Simulation summary

| formula | symmetry | method | electron DOS mass [mₑ] | density of states effective mass of holes mdh [mₑ] | average hole effective mass [mₑ] | smallest vertical gap to the next band up among states near the conduction band edge [eV] | electron effective mass in the lightest direction [mₑ] | largest principal value of the conduction-band effective mass tensor [mₑ] |
|---|---|---|---|---|---|---|---|---|
| AgMg2GaS4 | #121 | a calculation of effective masses (r2SCAN on HSE06's structure, without spin-orbit coupling) | 0.25 | 6.83 | 2.92 | 0.94 | 0.25 | 0.27 |